Computed values

| Crystal | Symmetry | Functional | Remark | Result |
|---|---|---|---|---|
| Ga2Co3Mn | P2/m, #10 | HSE06 | doubtful: it relaxed to a cell whose proportions differ from the given one's by over 8% | cell volume V (6 atoms) 79.00 Å³ |
| InCd2CuSe4 | Cm, #8 | PBEsol | - | cell volume V (16 atoms) 415.1 Å³ |